First-principles data

double perovskite Ba2ZnWO6 | HSE06+D3 | cell volume (Z = 4): 520.4 Å³
zinc-blende BP (F-43m) | DFT-PBEsol | cell volume: 92.50 Å³ | number of formula units Z: 4
Cu2Ag2TiTe4 (C2) | optB88-vdW | cell volume (Z = 2): 481.8 Å³
tetragonal Mg3GeSe4 (I-42m) | DFT-r2SCAN | cell volume: 441.5 Å³ | number of atoms in the cell: 16
monoclinic Na2FeO3 (Cc) | r2SCAN+U | cell volume: 295.0 Å³ | number of formula units Z: 4
CaHF (P4222) | DFT-PBEsol | cell volume: 157.6 Å³ | number of formula units Z: 4
monoclinic Sc4Te5Se (C2) | DFT-PBEsol | cell volume: 564.2 Å³ | number of formula units Z: 2 | volume per atom: 28.21 Å³
Mo2CoNiSi2 (R3m) | DFT-PBEsol | cell volume (hexagonal axes, 18 atoms): 250.8 Å³
Zn2InNO2 (Cmc21) | DFT-r2SCAN | cell volume (Z = 4): 313.0 Å³
TaW7 (P4/mmm) | EAM (force field) | cell volume: 128.4 Å³ | number of atoms in the cell: 8
monoclinic CaRh2O4 (P2_1/m) | DFT-r2SCAN | cell volume: 174.6 Å³ | number of formula units Z: 2 | volume per atom: 12.47 Å³
trigonal CsKRuO4 (P-3m1) | DFT-r2SCAN | cell volume: 282.7 Å³ | number of atoms in the cell: 14 | volume per atom: 20.19 Å³
DyVO4 (I41/amd) | optB88-vdW | cell volume: 322.6 Å³ | number of formula units Z: 4 | volume per atom: 13.44 Å³
BaCuGa2 (R-3m) | DFT-r2SCAN | cell volume (hexagonal axes, 12 atoms): 285.2 Å³
YbMn2Ge2 (I4/mmm) | DFT-r2SCAN (remark: not the ground state) | cell volume (10 atoms): 187.2 Å³
α-AuTi3 | DFT-HSE06 | cell volume (4 atoms): 66.61 Å³
Si3GeS8 (P1) | rVV10 | cell volume (12 atoms): 282.1 Å³
tetragonal SrTiO3 (I4/mcm) | SevenNet-0 (machine-learned potential) | cell volume (20 atoms): 245.1 Å³ | volume per atom: 12.25 Å³
hexagonal MnSe (P6_3/mmc) | MACE-MPA-0 (machine-learned potential) | cell volume: 80.52 Å³ | number of atoms in the cell: 4 | volume per atom: 20.13 Å³
trigonal GaAl3N2As2 (P3m1) | HISS+SOC | cell volume: 128.1 Å³ | number of atoms in the cell: 8 | volume per atom: 16.01 Å³
P-AuBr | rev-vdW-DF2 | cell volume (Z = 4): 221.9 Å³ | volume per atom: 27.74 Å³
orthorhombic SrNiRuSi2 (F222) | vdW-DF3-opt2 | cell volume (Z = 4): 343.0 Å³
2-MnP4 | r2SCAN+rVV10 | cell volume (10 atoms): 144.0 Å³
ScB5N6 (P-6m2) | PBE+D3(BJ) | cell volume: 122.3 Å³ | number of atoms in the cell: 12